Simulation summary

Q: What does rev-vdW-DF2 give for NaSnP (P63mc)?
A: The cell volume is 153.7 Å³ and the number of formula units Z is 2.

Task: estimate the r2SCAN meta-GGA result for rock-salt TaC.
Answer: cell volume (8 atoms) 88.85 Å³

Q: What does r2SCAN meta-GGA give for SbOBr (P4/nmm)?
A: The cell volume (6 atoms) is 124.6 Å³.

Task: estimate the Hartree-Fock result for LuNbO4 (Pban).
Answer: cell volume 145.0 Å³ and number of atoms in the cell 12

Task: estimate the r²SCAN+rVV10 result for Pb$_5$C$_4$Ge (I$\bar{4}$, #82).
Answer: cell volume (20 atoms) 411.8 Å³

Q: What does r²SCAN+rVV10 give for LiYTe$_2$ (R$\bar{3}$m, #166)?
A: The cell volume (hexagonal axes) is 342.1 Å³ and the number of formula units Z is 3.

Q: What does PET-MAD-S 1.6 (machine-learned potential) give for ordered KSn$_{0.5}$Ge$_{0.5}$Br$_3$ (Pm, #6)?
A: The cell volume (10 atoms) is 355.0 Å³.

Q: What does r²SCAN+D3(BJ) give for NiS$_2$ (P$\bar{3}$m1, #164)?
A: The cell volume is 46.52 Å³, the number of formula units Z is 1 and the volume per atom is 15.51 Å³.